Computed values

Calculations on Al<sub>2</sub>SbP in R-3m, #166 with DFT (PBEsol) yield a volume of 19.3 Å³ per atom.
With r2SCAN linear response, we obtain for TlNiCl3 in Pm-3m (transition: Néel) a Curie-Weiss temperature by linear response of -655 K, a magnon bandwidth by linear response of 192 meV and a magnon speed by linear response of 81.0 km/s.